Calculated properties

We ran r2SCAN+rVV10 on VNi₃P₃ (space group No. 11) (remark: the magnetic order is undecided) and found that its largest atomic moment is 0.21 μB, its magnetisation is 0.00 T, its size of the spin polarisation at Fermi level is 0.00 % and its lead of parallel spins over the best other order is -1 meV per magnetic atom.